We ran PET-OMAD-S (machine-learned potential) on Rb2ZnGeSe4 (I-42m) and found that its unit cell volume (16 atoms) is 435.9 Å³.
We ran r2SCAN on sodium bismuth oxide (NaBiO2) (C2/c) and found that its unit-cell volume (16 atoms) is 248.3 Å³ and its volume per atom is 15.52 Å³.
We ran MACE-MPA-0 (machine-learned potential) on AlB3N4 (P63mc) and found that its volume of the unit cell is 111.8 Å³ and its number of formula units Z is 2.
When the Ta-Mo compound Ta3Mo4 (C2/m) is calculated with PBE, the unit cell volume is 234.2 Å³ and the number of atoms in the cell is 14.
When rubidium zinc oxide (Rb2ZnO2) (I4/mmm) is calculated with OFR2, the unit cell volume (Z = 2) is 224.9 Å³ and the volume per atom is 22.49 Å³.
We ran SevenNet-l3i5 (machine-learned potential) on the W-Nb-Mo compound W4Nb7Mo (I4/mmm) and found that its unit cell volume is 414.9 Å³, its number of formula units Z is 2 and its volume per atom is 17.29 Å³.
When niobium molybdenum nitride (NbMoN2) (P-6m2) is calculated with PBEsol, the conventional cell volume (Z = 1) is 40.55 Å³.
We ran PBEsol on cadmium zinc telluride (Cd2ZnTe3) (P3m1) and found that its conventional cell volume is 192.5 Å³ and its number of formula units Z is 1.
When the Co-Ir-Ga compound Co3IrGa4 (Pmmm) is calculated with PET-OMat-S (machine-learned potential), the cell volume (8 atoms) is 101.2 Å³.
We ran PBEsol on BiSbO3 (P21/c) and found that its volume of the unit cell (20 atoms) is 343.4 Å³.
We ran PBE on PbZrO3 (P4mm) and found that its volume of the conventional unit cell (Z = 1) is 75.52 Å³.
We ran r2SCAN on nickel palladium germanide (NiPdGe2) (P21/m) and found that its unit cell volume is 118.0 Å³, its number of atoms in the cell is 8 and its volume per atom is 14.75 Å³.
We ran r2SCAN+rVV10 on antimony(III) oxyfluoride (P21/m) and found that its cell volume is 101.4 Å³ and its number of atoms in the cell is 6.
We ran r2SCAN on yttrium hafnium nitride (YHf2N) (P63/mmc) and found that its cell volume (Z = 2) is 153.5 Å³.
We ran r2SCAN on the Ag-Au-In compound AgAuIn (P4/nmm) and found that its unit cell volume is 116.5 Å³ and its number of atoms in the cell is 6.
When Pt2B (P63/mmc) is calculated with PET-OMat-S (machine-learned potential), the cell volume (6 atoms) is 78.13 Å³.
We ran PBEsol on Hg2MgS2Se (I-4m2) and found that its volume of the conventional unit cell is 306.2 Å³, its number of formula units Z is 2 and its volume per atom is 25.52 Å³.
When sodium gold gallium telluride (NaAuGa2Te4) (I-4) is calculated with r2SCAN+rVV10, the conventional cell volume is 502.4 Å³, the number of formula units Z is 2 and the volume per atom is 31.40 Å³.
We ran EAM (force field) on Pd6AuCu (P4/mmm) and found that its unit cell volume (Z = 1) is 117.6 Å³ and its volume per atom is 14.71 Å³.
When the Ca-Mg-Hg compound Ca2MgHg (Fm-3m) is calculated with PBEsol, the unit cell volume is 436.8 Å³, the number of formula units Z is 4 and the volume per atom is 27.30 Å³.
We ran r2SCAN+rVV10 on K2Ag2GeSe4 (Fddd) and found that its conventional cell volume is 1960 Å³ and its number of formula units Z is 8.
We ran PBEsol on lithium zinc nitride (Li4ZnN2) (R-3m) and found that its cell volume V (hexagonal axes, 21 atoms) is 213.8 Å³ and its volume per atom is 10.18 Å³.
When KSnGeH (P3m1) is calculated with r2SCAN, the conventional cell volume (Z = 1) is 100.9 Å³.
When calcium bismuthide (P-3m1) is calculated with LDA, the unit cell volume (Z = 1) is 163.3 Å³ and the volume per atom is 32.67 Å³.
We ran r2SCAN+rVV10 on thallium barium selenide (Tl2Ba2Se3) (R-3m) and found that its volume of the conventional unit cell (hexagonal axes) is 715.5 Å³ and its number of formula units Z is 3.
When the Li-Sc-Ta-Co compound Li2ScTaCo4 (R-3m) is calculated with MACE-MPA-0 (machine-learned potential), the unit cell volume (hexagonal axes) is 312.6 Å³ and the number of atoms in the cell is 24.
When Rb2MgGeBr6 (Fm-3m) is calculated with r2SCAN+rVV10, the conventional cell volume (40 atoms) is 1254 Å³.
We ran rev-vdW-DF2 on gallium sulfide (GaS2) (R3m) and found that its unit cell volume (hexagonal axes, 9 atoms) is 216.9 Å³.
We ran HSE06 on Ag2In2GeSe6 (Cc) and found that its volume of the conventional unit cell (44 atoms) is 1202 Å³.
When the Zr-Ta-Rh compound ZrTaRh2 (P4/mmm) is calculated with r2SCAN, the unit cell volume is 67.38 Å³, the number of atoms in the cell is 4 and the volume per atom is 16.85 Å³.
When scandium hafnium gold nitride (Sc2HfAuN) (P4/mmm) is calculated with r2SCAN, the cell volume V is 83.70 Å³ and the number of formula units Z is 1.
When La2SnCl2 (P-3m1) is calculated with PBE, the conventional cell volume (Z = 1) is 156.4 Å³ and the volume per atom is 31.29 Å³.